DFT results

BaKAsS4 (P2_1/m, monoclinic) by r2SCAN+rVV10 → hull distance 0.0 meV per atom, E_coh 3.88 eV/atom, crystallographic density Dx 3.20 g/cm³
KRaCl3 (R-3) by r2SCAN+rVV10 → hull distance 111 meV per atom, E_coh 3.89 eV/atom, crystallographic density Dx 3.33 g/cm³, formation energy E_f calculated with spin–orbit coupling (SOC) -2.585 eV/atom
NdErSe3 (Cmcm) by r2SCAN+rVV10 (remark: 4f levels left out) → hull distance 0.0 meV per atom, crystallographic density Dx 6.97 g/cm³
PaBa2Na3Te6 (C2/m, monoclinic) by r2SCAN+rVV10 → hull distance 21 meV per atom, E_coh 3.91 eV/atom, crystallographic density Dx 5.18 g/cm³, formation energy E_f calculated with spin–orbit coupling (SOC) -1.435 eV/atom
Tl3Pb2NpS6 (C2/m) by r2SCAN+rVV10 → hull distance 22 meV per atom, E_coh 3.91 eV/atom, crystallographic density Dx 7.45 g/cm³, formation energy E_f calculated with spin–orbit coupling (SOC) -0.786 eV/atom
K5Pb3As3 (Pnma) by r2SCAN+rVV10 → hull distance 0.0 meV per atom, E_coh 2.59 eV/atom, crystallographic density Dx 4.51 g/cm³, formation energy E_f calculated with spin–orbit coupling (SOC) -0.481 eV/atom
Na3Y2TiTe6 (C2/m) by r2SCAN+rVV10 → hull distance 22 meV per atom, E_coh 4.02 eV/atom, crystallographic density Dx 4.93 g/cm³, formation energy E_f calculated with spin–orbit coupling (SOC) -1.348 eV/atom
Na4Sc3VSe8 (R-3m) by r2SCAN → hull distance 11 meV per atom, E_coh 4.24 eV/atom, crystallographic density Dx 4.20 g/cm³